Computed values

r2SCAN run on CsRbTe (P4/nmm), +3% biaxial strain in the (001) plane, other dimensions held finished: static k value = 6.3
r2SCAN run on Hf2FePdSb2 (I-42d, No. 122) finished: static k value = 26.4
r2SCAN run on MgHgZn2S4 (I-42m) finished: static k value = 9.9
r2SCAN run on Sr2AuBiO6 (C2/m) finished: static k value = 15.3
r2SCAN run on PbZnP2O7 (P21/c, No. 14) finished: static k value = 12.9
r2SCAN run on Y3WO6(BO3) (P63, No. 173) finished: static k value = 15.2
r2SCAN run on α-ZnP2O6 (C2/c, No. 15) finished: static k value = 6.8
PBEsol run on CsRbH4N2 (Pm, No. 6), biaxially strained by -1.5% in the (001) plane finished: static k value = 18.6
r2SCAN+U and HSE06 run on MnPO4 (Pnma, No. 62) finished: static k value = 8.6
r2SCAN run on MgP (P42/mnm, No. 136) finished: static k value = 9.5
r2SCAN+D3(BJ) run on BeCuAgSiS4 (I-4, No. 82) finished: static k value = 8.4
r2SCAN run on Ta3Sb(PO4)6 (R3) finished: static k value = 11.8
r2SCAN run on Zn(N3)2 (C2, No. 5) finished: static k value = 5.0
r2SCANh run on CuAlGeSe4 (I-4, No. 82) finished: static k value = 9.4
r2SCAN run on Ba2Zn2(PO4)2(TeO3) (P21/c) finished: static k value = 9.5
r2SCAN+U and HSE06 run on PbCo3(P2O7)2 (P21/c, No. 14) finished: static k value = 12.4
r2SCAN run on Na4Br3I (I-42m, No. 121) finished: static k value = 3.8
r2SCAN+U and HSE06 run on MgFeTeO6 (P312, No. 149) finished: static k value = 12.6
r2SCAN run on Cs2AgAuTiS4 (C222, No. 21) finished: static k value = 9.0
r2SCAN and PBEsol+U run on BiMnS2Cl (Pnma, No. 62) finished: static k value = 26.3
PBEsol run on Rb3K2LiAs2 (R-3m, No. 166) (remark: doubtful) finished: static k value = 17.0
PBEsol run on NaLa2TaS4O2 (P1, No. 1) finished: static k value = 27.4
r2SCAN run on AgAuAl2O4 (P-6m2) finished: static k value = 10.9
PBEsol run on dolomite-type SrMgC2O6, biaxially strained by -2% in the (0001) plane finished: static k value = 9.1